We ran r2SCAN+rVV10 and r2SCAN on Al2Te2Se (space group Imm2) and found that its electron Frohlich coupling is 0.562, its electron polaron binding is 19 meV, its electron polaron mass is 0.42 m_e, its hole Frohlich coupling is 1.01, its hole polaron binding is 36 meV and its hole polaron mass is 1.5 m_e.
When rhombohedral PtGaO2 (space group No. 166) is calculated with DFT-r2SCAN, the mean Bader basin volume (Pt) is 17.6 Å³, the mean Bader basin volume (Ga) is 6.7 Å³ and the mean Bader basin volume (O) is 10.2 Å³.
We ran DFT (LDA) on cubic NbIrPb (space group No. 216) and found that its lowest optical phonon at the zone centre (negative if imaginary) is 159.4 cm⁻¹.
We ran r2SCAN+rVV10 on InIrF6 (space group C2/m) and found that its mean on site force constant (In) is 315 N/m, its mean on site force constant (Ir) is 639 N/m and its mean on site force constant (F) is 156 N/m.
When cubic Sr2FeOsO6 (space group No. 225) is calculated with r2SCAN + spin-orbit coupling, the magnetic anisotropy constant is 8.52 MJ/m³ and the magnetic anisotropy energy is 3.3 meV per magnetic atom.
When MnNi14Ga (space group Amm2) is calculated with DFT-r2SCAN, the energy of formation is -0.07 eV per atom.
When Eu3MgPt4 (space group P4/mmm) is calculated with PET-OMat-S (machine-learned potential), the elastic constant C44 is 32.01 GPa, the Poisson's ratio (Hill average) is 0.359, the longitudinal speed of sound in a polycrystal is 3.041 km/s, the transverse speed of sound in a polycrystal is 1.425 km/s and the elastic Debye temperature is 172.1 K.
We ran DFT-r2SCAN on monoclinic Ba2SrF8 (space group No. 12) and found that its energy of formation is -3.41 eV per atom.
We ran DFT-r2SCAN on triclinic CoGe13Si17P (space group No. 1) and found that its energy of formation is 0.04 eV per atom.
When orthorhombic AgCuSn2S4 (space group No. 42) is calculated with DFT-HSE06, the computed band gap with spin-orbit coupling is 0.00 eV.
We ran DFT-r2SCAN on orthorhombic BaCaMgP2 (space group No. 36) and found that its lattice thermal conductivity along a at 300 K by the Boltzmann equation in r2SCAN is 3.61 W/(m K), its lattice thermal conductivity along b at 300 K by the Boltzmann equation in r2SCAN is 2.04 W/(m K), its lattice thermal conductivity along c at 300 K by the Boltzmann equation in r2SCAN is 2.59 W/(m K), its free path beyond which half of the heat is carried at 300 K by the Boltzmann equation in r2SCAN is 33.7 nm, its mean lattice thermal conductivity with one isotope of each element at 300 K by the Boltzmann equation in r2SCAN is 2.78 W/(m K) and its share of the heat-carrying phonons' scattering that is by four-phonon collisions at 300 K by the Boltzmann equation in r2SCAN is 5.7 %.
When the Se(Nb) defect in 2H-niobium disulfide (site fraction 1/8) is calculated with DFT (LDA) (remark: doubtful: it includes the strain energy of another functional's geometry), the substitution energy is 4.69 eV.